Computed values

Compound & Symmetry & System & Method & Remark & Result \\
\hline
Mo2Ru5AlB2 & P4/mbm & - & r2SCAN meta-GGA & - & Drude plasma energy ħΩ_p 3.16 eV; rms Fermi velocity ⟨v_F²⟩^(1/2) 4.59 ×10⁵ m/s; product of electrical resistivity ρ and carrier mean free path λ 23.6 ×10⁻¹⁶ Ω m²; lowest free-carrier plasma energy 1.46 eV; largest intraband plasma frequency 5.07 eV; ρλ along the most favorable axis 9.55 ×10⁻¹⁶ Ω m² \\
(101)-oriented ZrGeO4 surface & P-42_1m, no. 113 & - & r2SCAN meta-GGA & - & γ_surf 0.78 J m⁻² \\
Al4NAs3 & Pmm2, no. 25 & - & r2SCAN meta-GGA & - & mean atomic volume 19.0 A^3/atom \\
GaAl3AsSb3 & P3m1 & +1.2% uniaxial strain along [0001] & DFT (PBEsol) & - & mean atomic volume 27.9 A^3/atom \\
AlInPSb & R3m, no. 160 & +2.4% axial strain along [1-100] at fixed cross-section & MACE-MPA-0 (machine-learned potential) & without LO-TO splitting & ω_max(Γ) 394 cm-1 \\
Bi2YNa3Se6 & C2/m, no. 12 & - & r2SCAN+rVV10 & - & mean atomic volume 26.0 A^3/atom \\
Pt9Pd2Zn & P4/mmm & neutral Pt vacancy (site 3 of 4), 48-atom cell & BEEF-vdW & - & D(E) averaged from about 0.4 eV below to about 0.4 eV above EF 1.216 states/eV per atom \\
Zn3Rh4Zr & P4/mmm, no. 123 & - & r2SCAN meta-GGA & - & B0 192 GPa \\
InCu & Cmcm, no. 63 & - & r2SCAN meta-GGA & - & mean atomic volume 17.4 A^3/atom \\
Ag2Mo2O7 & P-1 & Er on Ag's site, site 2i at 0.23 0.73 0.54 & r2SCAN with HSE06 band edges & further charges may be stable & N_unpaired (excluding 4f, q = +2) 0.00; N_unpaired (excluding 4f, q = +1) 1 \\
Cd2Rb2CsCl7 & I4/mmm, no. 139 & - & r2SCAN+rVV10 & - & electric field gradient Vzz at Cs 1.25 ×10²¹ V/m²; cesium electric field gradient (EFG) asymmetry parameter 0.00; Cs quadrupolar coupling constant CQ (absolute value) 0.104 MHz; highest-frequency Cs NQR line 0.022 MHz; electric field gradient Vzz at Rb -1.78 ×10²¹ V/m²; rubidium electric field gradient (EFG) asymmetry parameter 0.00 \\
AlTaZrC & P6_3mc, no. 186 & - & PET-OMat-S (machine-learned potential) & - & softest optical mode frequency at q = 0 (negative if unstable) 59.64 cm-1 \\
Pd6Sr2PTe & Pmmn, no. 59 & - & r2SCAN meta-GGA & - & mean atomic volume 21.0 A^3/atom \\
C18H18N6O12 & P-1, no. 2 & - & r2SCAN+rVV10 & - & mean Bader basin volume V_Bader of C 9.0 Å3; mean Bader basin volume V_Bader of H 5.1 Å3; mean Bader basin volume V_Bader of O 16.4 Å3; mean Bader basin volume V_Bader of N 8.0 Å3 \\
In4K2O7 & P-31m, no. 162 & - & r2SCAN meta-GGA & - & B0 95 GPa \\
MgZn2S3 & Imm2 & at 600 K & r2SCAN meta-GGA & - & κL 7.6 W/mK; isotopically pure lattice thermal conductivity 7.7 W/mK; lattice thermal conductivity including grain-boundary scattering (100 nm grains) 4.0 W/mK; lattice thermal diffusivity 3.9 mm²/s; ρc_v 1.95 MJ/(m³ K); heat-capacity-weighted anharmonic linewidth-to-frequency ratio in percent 3.3 \\
As2SeS2 & P2_1/c, no. 14 & F replacing Se (F_Se) & r2SCAN+rVV10 with HSE06 band edges & - & zero-phonon line energy E_ZPL for capture of a hole by the defect with charge 0 1.02 eV; structural relaxation energy after a defect of charge 0 captures a hole 0.70 eV; average phonon energy ⟨ħω⟩ for hole trapping at a defect of charge 0 14 meV; Huang–Rhys factor (lower bound) for hole capture in the 0 charge state 49.7; classical activation energy for non-radiative capture of a hole by the defect with charge 0 0.04 eV \\
Pd2Mo2GeSi & Pmc2_1, no. 26 & - & PET-OMat-S (machine-learned potential) & - & mean atomic volume 14.9 A^3/atom \\
Li4CdN2 & C2/m & - & DD-r2SCANH & - & calculated band gap 1.75 eV \\
Ga2AuAgBa & Imm2, no. 44 & - & r2SCAN meta-GGA & - & electric field gradient Vzz at Ba -3.98 ×10²¹ V/m²; barium electric field gradient (EFG) asymmetry parameter 0.07; Ba quadrupolar coupling constant CQ (absolute value) 22.7 MHz; highest-frequency Ba NQR line 11.4 MHz; electric field gradient Vzz at Ag 8.37 ×10²¹ V/m² \\
zinc-blende GaP & F-43m & Te on P's site next to Te on P's site & HSE06 hybrid DFT & - & spin magnetic moment in the +2 charge state 0 μB \\
RhMnCa2O6 & P2_1/m, no. 11 & - & r2SCAN+U & - & Drude plasma energy ħΩ_p 1.12 eV; rms Fermi velocity ⟨v_F²⟩^(1/2) 1.15 ×10⁵ m/s; product of electrical resistivity ρ and carrier mean free path λ 50.6 ×10⁻¹⁶ Ω m²; lowest free-carrier plasma energy 0.83 eV; largest intraband plasma frequency 1.35 eV; ρλ along the most favorable axis 39.5 ×10⁻¹⁶ Ω m² \\
Al3Au3SeS5 & Cm, no. 8 & - & DFT (PBEsol) & - & B0 82 GPa \\
K2La2O7B2 & P2_1/c, no. 14 & - & r2SCAN meta-GGA & - & shear modulus 37.0 GPa; Young modulus 96.3 GPa; Poisson coefficient 0.30; density 4.41 g cm⁻³; bulk modulus B 80.4 GPa; A^U 0.05 \\